Ag2 Mg1 Y2 in No. 127
functional: r²SCAN
principal component of the electric field gradient at the silver site: 7.17 ×10²¹ V/m²
asymmetry parameter η of the Ag EFG tensor: 0.12

C<sub>13</sub>H<sub>22</sub>N<sub>2</sub>O in No. 2
functional: r2SCAN+rVV10
electron occupation of the 2p subshell per carbon atom: 2.9
occupied C 2p band center relative to the valence band maximum: -4.56 eV
electron occupation of the 1s subshell per hydrogen atom: 0.7
occupied H 1s band center relative to the valence band maximum: -4.88 eV
electron occupation of the 2p subshell per oxygen atom: 4.7
occupied O 2p band center relative to the valence band maximum: -3.15 eV

Ag2 Al1 Ca1 in No. 62
functional: r²SCAN
hyperbolic bandwidth: 0.00 eV
average interband dielectric loss factor ε″ over the 800–2500 nm band: 43

AgMg (110) coating on ZrO<sub>2</sub> (210) (polar orthorhombic hafnia type)
functional: r2SCAN+rVV10
interfacial separation: 1.65 Å